Simulation summary

According to r2SCAN+rVV10, a film of Sc3InN (100) on Mg2NF (001) has a shortest nearest-neighbour distance across the interface of 2.14 Å and an interfacial dipole energy of 1.40 eV.

At the DFT (r2SCAN) level, SrZrAu2 (space group P4/mmm) (on the lattice of SrZrPd2) shows an average nearest-neighbor distance of 2.974 Å and a mean distance between the gold site and the 5 closest atoms of 2.900 Å.